First-principles data

Ba3In2As3P (space group C2)
functional: hybrid DFT (HSE06)
unit cell volume (36 atoms): 1149 Å³

CsK₂AsO₄ (space group I4̄2m)
functional: DFT (LDA)
unit cell volume: 300.2 Å³
number of atoms in the cell: 16
volume per atom: 18.76 Å³

Nb₆Zn₇ (space group R3̄m)
functional: SevenNet-0 (machine-learned potential)
unit cell volume (hexagonal axes): 618.6 Å³
number of atoms in the cell: 39

Ga₂SeS (space group P6̄m2)
functional: PET-OMat-S+D3(BJ) (machine-learned potential)
unit cell volume: 184.3 Å³
number of formula units Z: 2